Calculated properties

| compound | symmetry | system | theory | result |
|---|---|---|---|---|
| CuRb4F7 | C2/m | - | r²SCAN | electrons per atom (filled shells, Rb 4p) 6.0; band centre from the valence band top (filled shells, Rb 4p) -7.62 eV; electrons per atom (filled shells, Cu 3d) 8.7; band centre from the valence band top (filled shells, Cu 3d) -3.89 eV; electrons per atom (filled shells, F 2p) 5.7; band centre from the valence band top (filled shells, F 2p) -1.67 eV |
| IrLaSi | P63/mmc | - | r²SCAN | field gradient Vzz (La) -15.2 ×10²¹ V/m²; field gradient's asymmetry (La) 0.00; quadrupole coupling size (La) 75.5 MHz; highest NQR line (La) 16.2 MHz; field gradient Vzz (Si) 3.63 ×10²¹ V/m²; field gradient's asymmetry (Si) 0.00 |
| PdMnO4 | C2/m | - | r2SCAN+U+rVV10 shifted to the HSE06 gap | refractive index at 589 nm (perpendicular to the bc plane) 2.42; refractive index at 589 nm (along b) 3.09; refractive index at 589 nm (along c) 3.18 |
| Cu2KRb3P2 | Pm | - | r2SCAN+rVV10 | energy above hull 3 meV/atom; cohesive energy 2.75 eV/atom; density 3.63 g/cm³ |
| SrIr2P2 | P3221 | (10-11) surface, ending in half a plane of Ir over P, Ir and P, from the bulk band edges | HSE06 | surface ionization energy 4.30 eV |
| Nd2PrCe3N6 | C2/m | - | r²SCAN | plasma frequency 2.40 eV; rms Fermi velocity 2.66 ×10⁵ m/s; resistivity times mean free path 26.6 ×10⁻¹⁶ Ω m²; lowest plasma frequency 1.91 eV; highest plasma frequency 2.63 eV; resistivity times mean free path along best axis 22.7 ×10⁻¹⁶ Ω m² |
| ScZn3N3 | R3m | - | r²SCAN | calculated band gap 0.93 eV |
| MoHfGe4 | C2/m | - | HSE06 | calculated band gap 0.00 eV |